Calculated properties

* Pd7Se4(010) [P2_12_12]/GeTe(110) [Fm-3m] contact: r2SCAN+rVV10 with HSE06 band edges (remark: this method failed a lab check: a barrier's change between two metals on one substrate) n-type Schottky barrier height 0.53 eV, p-type Schottky barrier height -0.25 eV
* monolayer MoSe2/Ru(0001): r2SCAN+rVV10 with HSE06 band edges (remark: this method failed a lab check: a barrier's change between two contacts, against spectra) n-type Schottky barrier height 0.816 eV, p-type Schottky barrier height 0.989 eV
* TaS2(0001) [P6_3/mmc]/GdScO3(001) [Pnma] contact: r2SCAN+rVV10 with HSE06 band edges (remark: this method failed a lab check: a barrier's change between two metals on one substrate; 4f levels left out) n-type Schottky barrier height 4.67 eV, p-type Schottky barrier height 1.61 eV
* TiN(100) [Fm-3m]/Ar(100) [Fm-3m] contact: r2SCAN+rVV10 with HSE06 band edges (remark: this method failed a lab check: a barrier's change between two metals on one substrate) n-type Schottky barrier height 1.99 eV, p-type Schottky barrier height 8.42 eV